Calculated properties

DFT-r2SCAN run on SrIrGeSi₂ (space group I4mm, #107) finished: Vzz(Sr) = 1.20 ×10²¹ V/m², ηQ(Sr) = 0.00, magnitude of CQ(Sr) = 8.84 MHz, highest-frequency Sr NQR line = 1.47 MHz, Vzz(Ge) = -8.36 ×10²¹ V/m², ηQ(Ge) = 0.00